{"compound": "LaYCu₂Sb₄", "space_group": "P4mm", "method": "MACE-MPA-0 (machine-learned potential)", "conventional cell volume [Å³]": 193.4, "number of formula units Z": 1}
{"compound": "ordered Hf₀.₅Zr₀.₅O₂", "space_group": "P2₁/m", "method": "PBE", "conventional cell volume [Å³]": 137.3, "number of atoms in the cell": 12}